Simulation summary

MACE-MPA-0 (machine-learned potential) run on Nb₄B₂PtSe (P6̄m2) finished: formation energy = -0.57 eV per atom
OFR2 run on MgZn₂Ga₃ (Cmmm) finished: formation energy = 0.01 eV per atom
r2SCAN run on Au7Al (I4/mmm) finished: formation energy = -0.11 eV per atom
r2SCAN+rVV10 run on Cd₃Se₂S (Cc) finished: formation energy = -0.74 eV per atom
BEEF-vdW run on BN (F-43m) finished: formation energy = -1.12 eV per atom; vs measured: formation enthalpy = -266.8 kJ/mol (cubic (c-BN), 298 K, fluorine combustion calorimetry)
r2SCAN run on ZrRh₂Zn (P4/mmm) finished: formation energy = -0.78 eV per atom
r2SCANh run on ZnHfN₂ (P3m1) finished: formation energy = -1.20 eV per atom
r2SCAN+U run on CaVAlO4 (Pnma), random alloy finished: formation energy = -3.08 eV per atom
r2SCAN run on LiAgCu₂O₂ (Ibam) finished: formation energy = -0.84 eV per atom
r2SCAN+rVV10 run on Tl₃Sb₂AsTe₆ (C2/m) finished: formation energy = -0.20 eV per atom
r2SCAN+rVV10 run on Sr₂HfS₄ (Pbam) finished: formation energy = -2.20 eV per atom
MS-B86bl run on SrTa₂O₆ (C2/m) finished: formation energy = -2.86 eV per atom
r2SCAN run on SrI2-type CaCl₂ finished: formation energy = -2.73 eV per atom; vs measured: CaCl2 (Pnnm): formation enthalpy = -795.8 kJ/mol
r2SCAN run on Pd₅InGe (P4/mmm) finished: formation energy = -0.53 eV per atom
r2SCAN run on Cu₂Ag₃Zn₇ (P2/m) finished: formation energy = 0.01 eV per atom
r2SCAN run on Y4Mg3Ag10 (Cmce) finished: formation energy = -0.30 eV per atom